{"formula": "MgHgSn2As4", "sg": "I-4", "case": "Mg vacancy", "xc": "r²SCAN+rVV10 with HSE06 band edges", "remark": "further charges may be stable", "(+1/0) CTL above the VBM [eV]": 0.19, "donor ionization energy (+1/0) [eV]": 0.26, "(0/-2) CTL above the VBM [eV]": 0.20, "(0/-2) CTL below the CBM [eV]": 0.26}
{"formula": "hexagonal Ti₃Mn₂Ga₃", "sg": "P6̄2m", "xc": "r2SCAN meta-GGA", "ΔHf [eV per atom]": -0.31}
{"formula": "I4/mmm In(001) on P-4m2 CdZnTe2(100) [zincblende (110)]", "xc": "r²SCAN+rVV10", "remark": "this method failed a lab check: work of separation", "ideal work of separation (W_sep) [J/m²]": 0.453}
{"formula": "ScZr2Sn2", "sg": "P4/mbm", "xc": "r2SCAN meta-GGA", "absolute value of the nuclear quadrupole coupling constant of zirconium [MHz]": 10.6, "position of the highest-frequency peak in the zirconium NQR spectrum [MHz]": 3.12, "electric field gradient Vzz at Sn [×10²¹ V/m²]": 8.86, "EFG asymmetry (Sn)": 0.15}
{"formula": "orthorhombic PdP₂O₆ (210) surface", "sg": "Pmna", "case": "terminated by a half-occupied layer of O over PO, from the bulk band edges", "xc": "HSE06 hybrid DFT", "E_vac − E_CBM [eV]": 5.21}
{"formula": "tetragonal iron thiogallate", "sg": "P4̄2m", "case": "lattice fixed to that of FeGa₂Se₄", "xc": "HSE12s", "computed band gap Eg [eV]": 2.33}
{"formula": "trigonal YCuZnP₂", "sg": "P3m1", "case": "absolute temperature 600 K", "xc": "r2SCAN meta-GGA", "κL [W/m·K]": 2.4, "lattice contribution to thermal conductivity in the isotopically pure limit [W/m·K]": 2.5, "κ_lat (grain size 100 nm) [W/m·K]": 2.0, "phonon thermal diffusivity Dph [mm²/s]": 1.1, "CV/V [MJ/(m³ K)]": 2.29, "anharmonic linewidth/frequency (heat-capacity-weighted, %)": 4.0}
{"formula": "AgSbS", "sg": "C2/m", "case": "at 4.5 GPa", "xc": "SCAN+rVV10", "atomic volume [Å³/atom]": 21.4}
{"formula": "Cu3RhO6", "sg": "R3", "xc": "r2SCAN meta-GGA", "Curie point [K]": 324, "T_ord (mean field) [K]": 424, "Weiss temperature θW [K]": -104, "energy span of the magnon dispersion [meV]": 222}
{"formula": "tetragonal silicon tetrabromide", "sg": "I4̄2m", "xc": "HSE06+D3", "cell length a [Å]": 5.937, "unit-cell edge length c [Å]": 10.68, "theoretical density [g/cm^3]": 3.069, "mean nearest-neighbor separation [Å]": 2.190, "expt.": "SiBr4 (phase not stated): density 3.292 g/cm³ (194 K, solid)"}
{"formula": "orthorhombic SrAuZn", "sg": "Pnma", "xc": "r2SCAN meta-GGA", "ε1 at 633 nm": -2.0, "imaginary permittivity ε″ at 633 nm": 14}
{"formula": "Sc4AsS3", "sg": "I4/mmm", "case": "(100) surface, 5.2 Å film", "xc": "r²SCAN+D3(BJ)-ATM", "remark": "doubtful", "density of states within about 0.2 eV of the Fermi energy [states/eV per atom]": 0.502}